First-principles data

Within r²SCAN+rVV10, As3GeSi2 (C2/m, no. 12) (absolute temperature 600 K) is found to have a lattice thermal conductivity along the a axis of 2.9 W/(m K), a lattice thermal conductivity along the b axis of 19 W/(m K) and a κL along c of 4.0 W/(m K).
Within r²SCAN+rVV10, La4N2Te2S (C2/m) (at 300 K) is found to have a lattice thermal conductivity along the a axis of 2.8 W/(m K), a lattice thermal conductivity along the b axis of 5.5 W/(m K) and a κL along c of 2.3 W/(m K).
Within r2SCAN, 6H-BaO3Tc (P6_3/mmc, no. 194) (absolute temperature 300 K) is found to have a lattice thermal conductivity along the a axis of 5.6 W/(m K), a lattice thermal conductivity along the b axis of 5.6 W/(m K) and a κL along c of 5.0 W/(m K).
Within r²SCAN+U, Cl2CoO2Sr2 (I4/mmm, no. 139) (absolute temperature 300 K) is found to have a phononic part of the thermal conductivity of 3.9 W/(m K), a κL (isotopically pure) of 3.9 W/(m K), a lattice contribution to the thermal conductivity with 100 nm grains of 3.1 W/(m K), a lattice thermal diffusivity (D_lat) of 1.9 mm²/s, a constant-volume heat capacity of 2.08 MJ/(m³ K) and a heat-capacity-weighted relative anharmonic linewidth (% of phonon frequency) of 3.0.
Within r2SCAN, xenotime-type AsHoO4 (absolute temperature 600 K) is found to have a phononic part of the thermal conductivity of 5.4 W/(m K), a κL (isotopically pure) of 5.4 W/(m K), a lattice contribution to the thermal conductivity with 100 nm grains of 4.0 W/(m K), a lattice thermal diffusivity (D_lat) of 1.9 mm²/s, a constant-volume heat capacity of 2.91 MJ/(m³ K) and a heat-capacity-weighted relative anharmonic linewidth (% of phonon frequency) of 2.9.
Within r2SCAN, Ba3SrRu2O9 (barium strontium ruthenium oxide) (P-3m1, no. 164) (absolute temperature 300 K) is found to have a phononic part of the thermal conductivity of 2.1 W/(m K), a κL (isotopically pure) of 2.1 W/(m K), a lattice contribution to the thermal conductivity with 100 nm grains of 1.8 W/(m K), a lattice thermal diffusivity (D_lat) of 0.91 mm²/s, a constant-volume heat capacity of 2.32 MJ/(m³ K) and a heat-capacity-weighted relative anharmonic linewidth (% of phonon frequency) of 3.5.
Within r²SCAN+U+rVV10, CdCl2-type NiI2 (R-3m) (at 600 K) is found to have a lattice thermal conductivity along the a axis of 2.9 W/(m K), a lattice thermal conductivity along the b axis of 2.9 W/(m K) and a κL along c of 0.38 W/(m K).
Within r2SCAN, 10H-SZn (absolute temperature 300 K) is found to have a lattice thermal conductivity along the a axis of 30 W/(m K), a lattice thermal conductivity along the b axis of 30 W/(m K) and a κL along c of 23 W/(m K). Experimentally, SZn (F-43m) has a thermal conductivity of 27 W/(m K) (m-SZn grade). Experimentally, SZn (wurtzite, P63mc) has a thermal conductivity of 27 W/(m K) (in the basal plane).
Within r²SCAN+rVV10, SbTe2Tl (R-3m, no. 166) (absolute temperature 300 K) is found to have a phononic part of the thermal conductivity of 1.1 W/(m K), a κL (isotopically pure) of 1.1 W/(m K), a lattice contribution to the thermal conductivity with 100 nm grains of 0.98 W/(m K), a lattice thermal diffusivity (D_lat) of 0.92 mm²/s, a constant-volume heat capacity of 1.23 MJ/(m³ K) and a heat-capacity-weighted relative anharmonic linewidth (% of phonon frequency) of 5.7. In the lab, it shows a thermal conductivity of 0.6 W/(m K) (α-NaFeO2 type, lattice part).
Within r2SCAN, Cu2GaAlS4 (copper gallium aluminum sulfide) (I-4, no. 82) (absolute temperature 600 K) is found to have a phononic part of the thermal conductivity of 3.6 W/(m K), a κL (isotopically pure) of 3.6 W/(m K), a lattice contribution to the thermal conductivity with 100 nm grains of 1.8 W/(m K), a lattice thermal diffusivity (D_lat) of 1.6 mm²/s, a constant-volume heat capacity of 2.17 MJ/(m³ K) and a heat-capacity-weighted relative anharmonic linewidth (% of phonon frequency) of 5.9.
MgHg2CdS4 (magnesium mercury cadmium sulfide) (I-42m, no. 121) (absolute temperature 300 K) was studied in r²SCAN+rVV10, where its lattice thermal conductivity along the a axis equals 1.1 W/(m K), its lattice thermal conductivity along the b axis equals 1.1 W/(m K) and its κL along c equals 0.57 W/(m K).
Within r²SCAN+U, V2WO6 (P42/mnm) (at 600 K) is found to have a phononic part of the thermal conductivity of 5.1 W/(m K), a κL (isotopically pure) of 5.1 W/(m K), a lattice contribution to the thermal conductivity with 100 nm grains of 4.1 W/(m K), a lattice thermal diffusivity (D_lat) of 1.4 mm²/s, a constant-volume heat capacity of 3.58 MJ/(m³ K) and a heat-capacity-weighted relative anharmonic linewidth (% of phonon frequency) of 4.5.
Within r2SCAN, CuBSe2 (C2/m) (at 300 K) (remark: metallic, and in good metals electrons carry most of the heat; the lattice part leaves out scattering by electrons, so may be too high) is found to have a phononic part of the thermal conductivity of 2.0 W/(m K), a κL (isotopically pure) of 2.1 W/(m K), a lattice contribution to the thermal conductivity with 100 nm grains of 1.6 W/(m K), a lattice thermal diffusivity (D_lat) of 1.0 mm²/s and a constant-volume heat capacity of 1.89 MJ/(m³ K).
InO4P (I4_1/amd, no. 141) (absolute temperature 600 K) was studied in r2SCAN, where its lattice thermal conductivity along the a axis equals 3.6 W/(m K), its lattice thermal conductivity along the b axis equals 3.6 W/(m K) and its κL along c equals 5.0 W/(m K).
Within r2SCAN, monoclinic O6SbScSr2 (absolute temperature 300 K) is found to have a lattice thermal conductivity along the a axis of 3.4 W/(m K), a lattice thermal conductivity along the b axis of 3.8 W/(m K) and a κL along c of 3.3 W/(m K).
Within r²SCAN+U, La4MnSi3O13 (P63) (at 300 K) is found to have a lattice thermal conductivity along the a axis of 1.8 W/(m K), a lattice thermal conductivity along the b axis of 1.8 W/(m K) and a κL along c of 2.0 W/(m K).
Within r²SCAN+rVV10, ZnSiSb2 (I-42d) (at 600 K) is found to have a phononic part of the thermal conductivity of 9.2 W/(m K), a κL (isotopically pure) of 9.3 W/(m K), a lattice contribution to the thermal conductivity with 100 nm grains of 4.0 W/(m K), a lattice thermal diffusivity (D_lat) of 6.1 mm²/s, a constant-volume heat capacity of 1.50 MJ/(m³ K) and a heat-capacity-weighted relative anharmonic linewidth (% of phonon frequency) of 1.5.
Within r2SCAN, LiScS2 (lithium scandium sulfide) (R-3m, no. 166) (absolute temperature 300 K) is found to have a phononic part of the thermal conductivity of 5.4 W/(m K), a κL (isotopically pure) of 5.4 W/(m K), a lattice contribution to the thermal conductivity with 100 nm grains of 4.4 W/(m K), a lattice thermal diffusivity (D_lat) of 2.6 mm²/s, a constant-volume heat capacity of 2.08 MJ/(m³ K) and a heat-capacity-weighted relative anharmonic linewidth (% of phonon frequency) of 5.4.
TiTa2O6 (titanium tantalum oxide) (P4_2/mnm, no. 136) (absolute temperature 600 K) was studied in r²SCAN+U, where its phononic part of the thermal conductivity equals 4.0 W/(m K), its κL (isotopically pure) equals 4.0 W/(m K), its lattice contribution to the thermal conductivity with 100 nm grains equals 3.3 W/(m K), its lattice thermal diffusivity (D_lat) equals 1.2 mm²/s, its constant-volume heat capacity equals 3.27 MJ/(m³ K) and its heat-capacity-weighted relative anharmonic linewidth (% of phonon frequency) equals 5.0.
Within r2SCAN, AuInCr4S8 (gold indium chromium sulfide) (F-43m, no. 216) (absolute temperature 600 K) is found to have a phononic part of the thermal conductivity of 1.6 W/(m K), a κL (isotopically pure) of 1.6 W/(m K), a lattice contribution to the thermal conductivity with 100 nm grains of 1.3 W/(m K), a lattice thermal diffusivity (D_lat) of 0.77 mm²/s, a constant-volume heat capacity of 2.11 MJ/(m³ K) and a heat-capacity-weighted relative anharmonic linewidth (% of phonon frequency) of 4.4.
SrMg2Al2N4 (strontium magnesium aluminum nitride) (Cm, no. 8) (absolute temperature 300 K) was studied in r2SCAN, where its lattice thermal conductivity along the a axis equals 11 W/(m K), its lattice thermal conductivity along the b axis equals 18 W/(m K) and its κL along c equals 11 W/(m K).
Within r2SCAN, CuZnCr4Se8 (F-43m) (at 300 K) (remark: metallic, and in good metals electrons carry most of the heat; the lattice part leaves out scattering by electrons, so may be too high) is found to have a phononic part of the thermal conductivity of 11 W/(m K), a κL (isotopically pure) of 11 W/(m K), a lattice contribution to the thermal conductivity with 100 nm grains of 5.2 W/(m K), a lattice thermal diffusivity (D_lat) of 5.5 mm²/s, a constant-volume heat capacity of 1.90 MJ/(m³ K) and a heat-capacity-weighted relative anharmonic linewidth (% of phonon frequency) of 0.67.
Ca3Mn2O12Si3 (I4_1/a, no. 88) (absolute temperature 300 K) was studied in r²SCAN+U, where its lattice thermal conductivity along the a axis equals 2.9 W/(m K), its lattice thermal conductivity along the b axis equals 2.9 W/(m K) and its κL along c equals 2.7 W/(m K).
SrLaAlO4 (strontium lanthanum aluminum oxide) (I4mm, no. 107) (absolute temperature 300 K) was studied in r2SCAN, where its lattice thermal conductivity along the a axis equals 10 W/(m K), its lattice thermal conductivity along the b axis equals 10 W/(m K) and its κL along c equals 8.2 W/(m K). As measured, SrLaAlO4 (I4/mmm) has a thermal conductivity of 6.1 W/(m K) (single crystal, Yb-doped laser crystal).
Within r2SCAN, hexagonal InGaO3 (P63/mmc) (at 600 K) is found to have a phononic part of the thermal conductivity of 10 W/(m K), a κL (isotopically pure) of 10 W/(m K), a lattice contribution to the thermal conductivity with 100 nm grains of 6.6 W/(m K), a lattice thermal diffusivity (D_lat) of 3.1 mm²/s, a constant-volume heat capacity of 3.35 MJ/(m³ K) and a heat-capacity-weighted relative anharmonic linewidth (% of phonon frequency) of 3.5.
AlCrMnO4 spinel (Imma, no. 74) (absolute temperature 600 K) was studied in r²SCAN+U, where its phononic part of the thermal conductivity equals 11 W/(m K), its κL (isotopically pure) equals 11 W/(m K), its lattice contribution to the thermal conductivity with 100 nm grains equals 7.8 W/(m K), its lattice thermal diffusivity (D_lat) equals 3.1 mm²/s, its constant-volume heat capacity equals 3.66 MJ/(m³ K) and its heat-capacity-weighted relative anharmonic linewidth (% of phonon frequency) equals 1.9.
Within r2SCAN, AlB2Li3O6 (P-1, no. 2) (absolute temperature 600 K) is found to have a phononic part of the thermal conductivity of 3.0 W/(m K), a κL (isotopically pure) of 3.0 W/(m K), a lattice contribution to the thermal conductivity with 100 nm grains of 2.7 W/(m K), a lattice thermal diffusivity (D_lat) of 0.82 mm²/s, a constant-volume heat capacity of 3.67 MJ/(m³ K) and a heat-capacity-weighted relative anharmonic linewidth (% of phonon frequency) of 6.3.
Within r²SCAN+U, Fe3(PO4)2(OH)2 (P21/c) (at 300 K) is found to have a phononic part of the thermal conductivity of 3.3 W/(m K), a κL (isotopically pure) of 3.3 W/(m K), a lattice contribution to the thermal conductivity with 100 nm grains of 2.8 W/(m K), a lattice thermal diffusivity (D_lat) of 1.3 mm²/s, a constant-volume heat capacity of 2.48 MJ/(m³ K) and a heat-capacity-weighted relative anharmonic linewidth (% of phonon frequency) of 3.0.
Within r2SCAN, PtGaTaO6 (P42nm) (at 600 K) is found to have a phononic part of the thermal conductivity of 6.6 W/(m K), a κL (isotopically pure) of 6.6 W/(m K), a lattice contribution to the thermal conductivity with 100 nm grains of 4.6 W/(m K), a lattice thermal diffusivity (D_lat) of 1.9 mm²/s, a constant-volume heat capacity of 3.48 MJ/(m³ K) and a heat-capacity-weighted relative anharmonic linewidth (% of phonon frequency) of 3.0.
Within r2SCAN, titanite-type CaGe2O5 (C2/c, no. 15) (absolute temperature 300 K) is found to have a lattice thermal conductivity along the a axis of 6.9 W/(m K), a lattice thermal conductivity along the b axis of 6.3 W/(m K) and a κL along c of 7.1 W/(m K).
BaFeRhO6 (barium iron rhodium oxide) (P312, no. 149) (absolute temperature 600 K) was studied in r²SCAN+U, where its lattice thermal conductivity along the a axis equals 3.5 W/(m K), its lattice thermal conductivity along the b axis equals 3.5 W/(m K) and its κL along c equals 1.6 W/(m K).
MgPt3O6 (magnesium platinum oxide) (Cmmm, no. 65) (absolute temperature 600 K) was studied in r2SCAN, where its lattice thermal conductivity along the a axis equals 13 W/(m K), its lattice thermal conductivity along the b axis equals 9.7 W/(m K) and its κL along c equals 16 W/(m K).